DFT results

moganite (silicon(IV) oxide) was studied in BKS (force field) (remark: doubtful), where its cell volume equals 436.3 Å³ and its number of atoms in the cell equals 36.
LiRh2In [Fm-3m] was studied in TM, where its cell volume equals 234.1 Å³ and its number of formula units Z equals 4.
C2O2N2S2 [P21212] was studied in r2SCAN+D4, where its cell volume equals 296.5 Å³, its number of atoms in the cell equals 16 and its volume per atom equals 18.53 Å³.
Within r2SCAN, Cu8Al4CrGeO14 [Cm] is found to have a cell volume of 579.6 Å³ and a number of atoms in the cell of 56.
Within r2SCAN+U, Cr2OsO6 [P42/mnm] is found to have a cell volume of 182.2 Å³, a number of atoms in the cell of 18 and a volume per atom of 10.12 Å³.
Within r2SCAN, Pd2TiIn [Fm-3m] is found to have a cell volume (Z = 4) of 262.2 Å³.
YSbO4 [Cmmm] was studied in PBEsol, where its cell volume (12 atoms) equals 159.4 Å³.
NaInSe2 [C2/m] was studied in LDA, where its cell volume (Z = 2) equals 182.2 Å³.
Within PET-OMAD-S (machine-learned potential), MgAl [R-3m] is found to have a cell volume (hexagonal axes) of 113.5 Å³ and a number of formula units Z of 3.
Within r2SCAN, Nb2Ni3Si Laves phase is found to have a cell volume of 155.2 Å³ and a number of formula units Z of 2.
Within PBE, IrBe2 [Pnma] is found to have a cell volume of 121.1 Å³ and a number of atoms in the cell of 12.
Within PET-MAD-S 1.6 (machine-learned potential), common salt is found to have a cell volume (Z = 4) of 175.8 Å³.
Ba2NiCuAs2 [P-6m2] was studied in r2SCAN, where its cell volume equals 147.1 Å³ and its number of atoms in the cell equals 6.
Within vdW-DF, GaIn4N5 [I-4m2] is found to have a cell volume of 322.3 Å³ and a number of formula units Z of 2.
Hf2ZrSi [Cmcm] was studied in r2SCAN, where its cell volume equals 324.6 Å³, its number of formula units Z equals 4 and its volume per atom equals 20.29 Å³.
Within PBE, germanium [I4/mcm] is found to have a cell volume of 623.0 Å³ and a number of atoms in the cell of 32.
Within HISS, Rh2NiSb [I4/mmm] is found to have a cell volume of 114.7 Å³, a number of formula units Z of 2 and a volume per atom of 14.34 Å³.
Within PBEsol, InGaN2 [P-4m2] is found to have a cell volume (4 atoms) of 53.26 Å³.
Na3F5 [P-3m1] was studied in r2SCAN, where its cell volume equals 105.6 Å³ and its number of atoms in the cell equals 8.
TiTaC2 [P4/mmm] was studied in PBE, where its cell volume (Z = 1) equals 42.98 Å³ and its volume per atom equals 10.75 Å³.
Within LDA, manganese distannide [I4/mmm] (remark: not the ground state) is found to have a cell volume (Z = 2) of 122.0 Å³.
Within r2SCAN+U, Cu2NiSiO5 [C2/m] is found to have a cell volume (Z = 4) of 405.0 Å³.
Within PET-OMat-S+D3(BJ) (machine-learned potential), t-barium tin tetrafluoride is found to have a cell volume (12 atoms) of 209.5 Å³.
Within PBE, Bi2ScFeO6 [R3] is found to have a cell volume (hexagonal axes) of 407.3 Å³ and a number of formula units Z of 3.
Within rev-vdW-DF2, HfTiTeS2Se [P1] is found to have a cell volume of 284.8 Å³ and a number of formula units Z of 2.
Within SevenNet-l3i5 (machine-learned potential), Hf2ZnO [Cmcm] (remark: doubtful: it relaxed to a cell whose proportions differ from the given one's by over 8%) is found to have a cell volume of 245.5 Å³ and a number of atoms in the cell of 16.
HfMoN2 [P-3m1] was studied in r2SCAN, where its cell volume (4 atoms) equals 43.61 Å³.
Within PBE, Eu5Ge3 [I4/mcm] is found to have a cell volume of 926.4 Å³, a number of atoms in the cell of 32 and a volume per atom of 28.95 Å³.
Al3P2As [I-4m2] was studied in vdW-DF2, where its cell volume equals 277.0 Å³, its number of atoms in the cell equals 12 and its volume per atom equals 23.09 Å³.
Within MS-PBEl, WZrC2 [P-6] is found to have a cell volume (12 atoms) of 146.5 Å³.
Sr3AlN3 [P63/m] was studied in r2SCAN+rVV10, where its cell volume (14 atoms) equals 265.4 Å³.
Within r2SCAN, Fe3CoSi4 [P31] is found to have a cell volume of 259.4 Å³ and a number of atoms in the cell of 24.